First-principles data

With r²SCAN, we obtain for Hf₄Os₃Ir (Im-3m, #229) a unit cell volume (16 atoms) of 273.4 Å³. Calculations on ErCoSi₂ (Cmcm, #63) with PET-OMat-S (machine-learned potential) yield a unit cell volume (16 atoms) of 255.7 Å³. Calculations on NbMo (Pm-3m, #221) with r²SCAN yield a unit cell volume (2 atoms) of 33.38 Å³. Calculations on Co2PdGe (Fm-3m) with PBE yield a volume of the conventional unit cell of 205.0 Å³ and a number of formula units Z of 4. Calculations on Ca2N (R-3m) with vdW-DF-cx yield a unit cell volume (hexagonal axes, 9 atoms) of 209.0 Å³ and a volume per atom of 23.22 Å³. With r²SCAN, we obtain for La2PtH4 (I4/mmm) a conventional cell volume (Z = 2) of 197.7 Å³ and a volume per atom of 14.12 Å³. Calculations on Sc₄Ru₃Sn (Im-3m, #229) with PBEsol yield a unit cell volume of 274.4 Å³, a number of atoms in the cell of 16 and a volume per atom of 17.15 Å³. With rev-vdW-DF2, we obtain for GaSb₇(PO₄)₈ (Cm, #8) a cell volume V (Z = 2) of 1324 Å³ and a volume per atom of 13.79 Å³. Calculations on zinc-blende SiGe (F-43m) with LDA yield a volume of the unit cell of 164.7 Å³ and a number of formula units Z of 4. With MS-PBEl, we obtain for rock-salt ScS (Fm-3m) a cell volume V of 143.7 Å³ and a number of atoms in the cell of 8. Calculations on SrCaYRuO6 (Pc) with r²SCAN yield a unit-cell volume (Z = 2) of 264.4 Å³ and a volume per atom of 13.22 Å³. With PBEsol, we obtain for Pt₄SiGe (Imma, #74) a unit cell volume (24 atoms) of 365.4 Å³.